orthorhombic elemental chlorine (Cmce)
functional: LDA
cell volume: 164.0 Å³
number of atoms in the cell: 8